DFT results

Formula; Space group; Theory; Result
orthorhombic FeMnFrF₆; Imma; r2SCAN+U; "V_zz(Fr) 1.74 ×10²¹ V/m²; EFG asymmetry parameter η at the Fr site 0.67; V_zz(Mn) -2.90 ×10²¹ V/m²; EFG asymmetry parameter η at the Mn site 0.33; unsigned quadrupole coupling constant (QCC) of Mn 23.2 MHz; highest ν_NQR(Mn) 6.81 MHz"
rhombohedral Al₄PtLaGe₂; R3̄m; DFT-r2SCAN; "V_zz(La) 1.88 ×10²¹ V/m²; EFG asymmetry parameter η at the La site 0.00; unsigned quadrupole coupling constant (QCC) of La 9.38 MHz; highest ν_NQR(La) 2.01 MHz; V_zz(Ge) -3.07 ×10²¹ V/m²; EFG asymmetry parameter η at the Ge site 0.00"
orthorhombic Rh₃Sc₂Si₅; Ibam; DFT-r2SCAN; "V_zz(Sc) 1.25 ×10²¹ V/m²; EFG asymmetry parameter η at the Sc site 0.05; unsigned quadrupole coupling constant (QCC) of Sc 6.67 MHz; highest ν_NQR(Sc) 1.43 MHz"
tetragonal SrTiO3; I4/mcm; DFT-r2SCAN; "V_zz(Sr) -0.84 ×10²¹ V/m²; EFG asymmetry parameter η at the Sr site 0.00; unsigned quadrupole coupling constant (QCC) of Sr 6.17 MHz; highest ν_NQR(Sr) 1.03 MHz; V_zz(Ti) 0.103 ×10²¹ V/m²; EFG asymmetry parameter η at the Ti site 0.00"
hexagonal TlLu₂C; P6₃/mmc; DFT-r2SCAN; "V_zz(C) 0.54 ×10²¹ V/m²; EFG asymmetry parameter η at the C site 0.00"
monoclinic CdCu₂GeTe₂S₂; C2; DFT-r2SCAN; "V_zz(Ge) -2.13 ×10²¹ V/m²; EFG asymmetry parameter η at the Ge site 0.33; unsigned quadrupole coupling constant (QCC) of Ge 10.1 MHz; highest ν_NQR(Ge) 1.66 MHz; V_zz(Te) 45.7 ×10²¹ V/m²; EFG asymmetry parameter η at the Te site 0.23"
tetragonal Cs₈PI₅; I4̄; r2SCAN+rVV10; "V_zz(P) -0.122 ×10²¹ V/m²; EFG asymmetry parameter η at the P site 0.00"
tetragonal ZrYSb; I4/mmm; r2SCAN+rVV10; "V_zz(Sb) 2.29 ×10²¹ V/m²; EFG asymmetry parameter η at the Sb site 0.00; unsigned quadrupole coupling constant (QCC) of Sb 30.0 MHz; highest ν_NQR(Sb) 9.01 MHz"